Computed values

As1 In2 Na2 Sb7 (P2₁/m) by r²SCAN -> cell volume V (24 atoms) 772.3 Å³
Al7 Ga1 O12 (R3̄) by r²SCAN -> cell volume V (hexagonal axes, 120 atoms) 1037 Å³
Ir1 Rh2 Sb1 (I4/mmm) by DFT-LDA -> cell volume V 119.8 Å³, number of atoms in the cell 8
GaN (gallium nitride) (R3̄) by HSE -> cell volume V (hexagonal axes) 466.6 Å³, number of atoms in the cell 36, volume per atom 12.96 Å³